Calculated properties

Compound	Symmetry	Functional	Enthalpy of formation [eV/atom]
PtIr2Mg3La3	P-62m, no. 189	DFT-r2SCAN	-0.8
Gd3Si2	P4/mbm, no. 127	DFT-HSE06	-0.7